{"compound": "LiGaSiSe4", "space_group": "I-4", "method": "HSEsol", "calculated energy gap [eV]": 3.69}
{"compound": "TiMo7 intermetallic", "space_group": "Im-3m", "method": "r2SCAN meta-GGA", "calculated energy gap [eV]": 0.00}
{"compound": "YIrPO", "space_group": "P4/nmm", "method": "HSE06 hybrid DFT", "calculated energy gap [eV]": 0.00}
{"compound": "chalcopyrite MgSnAs2", "method": "GW (G₀W₀@r²SCAN)", "calculated energy gap [eV]": 1.49}